NaAlP₂Se₆ (C2, no. 5) by MACE-MPA-0+D3(BJ) (machine-learned potential) -> unit cell volume (Z = 2) 476.9 Å³
FeTa2S6 (P-31m) by r²SCAN+U -> unit cell volume (9 atoms) 179.3 Å³
LiFe(O2)2 (P42/n) by r²SCAN+U -> unit cell volume 162.0 Å³, number of formula units Z 2, volume per atom 13.50 Å³
cadmium zinc oxide (Cd₄ZnO₅) (I4̄, no. 82) by DFT (r2SCAN) -> unit cell volume 305.2 Å³, number of formula units Z 2, volume per atom 15.26 Å³
SbSe2 (C2/m) by rVV10 -> unit cell volume 687.2 Å³, number of atoms in the cell 24
penroseite (NiSe₂) by vdW-DF-cx -> unit cell volume (Z = 4) 201.4 Å³
gold chloride (AuCl₃) (P2₁/c, no. 14) by r²SCAN+rVV10 -> unit cell volume (16 atoms) 410.1 Å³
iridium gallium germanide (Ir₄Ga₃Ge) (P4/mmm, no. 123) by vdW-DF-C09 -> unit cell volume 113.9 Å³, number of atoms in the cell 8
dysprosium rhodium platinum boride (DyRh₂PtB) (P4/mmm, no. 123) by DFT (r2SCAN) -> unit cell volume 74.80 Å³, number of formula units Z 1, volume per atom 14.96 Å³
Cd(OH)Br (P3m1) by r²SCAN+rVV10 -> unit cell volume (4 atoms) 63.92 Å³
Sr-Cu-Sn compound SrCuSn (P6₃/mmc, no. 194) by r²SCAN+D3(BJ)-ATM -> unit cell volume 160.8 Å³, number of formula units Z 2
Mn (Fm3̄m, no. 225) by PET-MAD-S 1.6 (machine-learned potential) -> unit cell volume (4 atoms) 42.05 Å³
scandium iron phosphide (ScFe₄P₂) (P4₂/mnm, no. 136) by MACE-MPA-0 (machine-learned potential) -> unit cell volume 170.4 Å³, number of formula units Z 2
Ag-Cu compound Ag₅Cu₃ (P4/mmm, no. 123) by r²SCAN+D4 -> unit cell volume 119.3 Å³, number of formula units Z 1
lanthanum beryllium hydride (LaBe₂H₇) (R3̄, no. 148) by DFT (r2SCAN) -> unit cell volume (hexagonal axes) 273.9 Å³, number of formula units Z 3
Cu₂WS₂Se₂ (Fmm2, no. 42) by PBE+D3(BJ) -> unit cell volume 606.1 Å³, number of formula units Z 4, volume per atom 21.65 Å³